Computed values

Crystal; Symmetry; Theory; Result
tantalum iridium ruthenium germanide Ta2Ir5RuGe4; I4/mmm; HISS; "volume of the unit cell 342.6 Å³; number of formula units Z 2"
titanium(IV) oxide (TiO2); C2/m; DFT (PBEsol); "unit-cell volume (60 atoms) 774.0 Å³; volume per atom 12.90 Å³"
3R-silver gallate; -; SevenNet-l3i5 (machine-learned potential); "volume of the unit cell (hexagonal axes) 150.6 Å³; number of atoms in the cell 12"
W2Mo3 intermetallic; Fmmm; PET-OMAD-S (machine-learned potential); "cell volume (20 atoms) 309.8 Å³; volume per atom 15.49 Å³"
strontium lanthanum cobalt oxide Sr2LaCoO5; Pna21; r2SCAN+U; "cell volume V 540.0 Å³; number of formula units Z 4; volume per atom 15.00 Å³"
beryllium silver lead selenide BeAg2PbSe4; I-4; DFT (PBEsol); "volume of the conventional unit cell 392.8 Å³; number of atoms in the cell 16"
Nb4B7C; P-6m2; HSE06 hybrid DFT; "cell volume V 114.6 Å³; number of formula units Z 1; volume per atom 9.549 Å³"
RhNiZn2; Fm-3m; mBEEF; "unit cell volume (16 atoms) 201.0 Å³; volume per atom 12.56 Å³"